{"compound": "wurtzite carborundum", "method": "PET-MAD-S 1.6 (machine-learned potential)", "unit cell volume [Å³]": 41.49, "number of formula units Z": 2}
{"compound": "MgMo2Rh3", "space_group": "P4/mmm", "method": "MACE-MPA-0 (machine-learned potential)", "unit cell volume (6 atoms) [Å³]": 90.07}
{"compound": "Ca2CoO3", "space_group": "Fddd", "method": "r²SCAN+U", "unit cell volume (96 atoms) [Å³]": 1178, "volume per atom [Å³]": 12.27}
{"compound": "Rb2PdMoS4", "space_group": "Fddd", "method": "r²SCAN+rVV10", "unit cell volume (64 atoms) [Å³]": 1718, "volume per atom [Å³]": 26.85}
{"compound": "Al2Ni", "space_group": "C2/c", "method": "DFT-PBE", "unit cell volume [Å³]": 161.6, "number of atoms in the cell": 12, "volume per atom [Å³]": 13.47}
{"compound": "Rb2ZnAsH", "space_group": "P2_1/m", "method": "r²SCAN+SOC", "unit cell volume (10 atoms) [Å³]": 285.5}
{"compound": "Ca2FeO3Cl", "space_group": "P4/nmm", "method": "DFT-PBEsol", "unit cell volume [Å³]": 194.7, "number of formula units Z": 2}
{"compound": "Sr2CdZnO2S2", "space_group": "P3m1", "method": "DFT-r2SCAN", "unit cell volume [Å³]": 163.0, "number of formula units Z": 1}
{"compound": "potassium orthotungstate (K2WO4)", "space_group": "I4/mmm", "method": "DFT-r2SCAN", "unit cell volume [Å³]": 206.6, "number of formula units Z": 2}
{"compound": "LaCu3AlTc3O12", "space_group": "P2/c", "method": "r²SCAN+U", "unit cell volume [Å³]": 417.2, "number of atoms in the cell": 40}
{"compound": "LiTiNbO5", "space_group": "Pnma", "method": "DFT-r2SCAN", "unit cell volume (Z = 4) [Å³]": 375.4, "volume per atom [Å³]": 11.73}
{"compound": "B3AlN2P2", "space_group": "P3m1", "method": "MACE-MPA-0 (machine-learned potential)", "unit cell volume [Å³]": 82.09, "number of atoms in the cell": 8}